* SmRbTe<sub>2</sub> in R-3m, no. 166: r²SCAN+rVV10 unit-cell volume (hexagonal axes) 455.3 Å³, number of formula units Z 3
* LuZn2Ga in Cmcm: PET-OMat-S (machine-learned potential) volume of the unit cell 287.1 Å³, number of atoms in the cell 16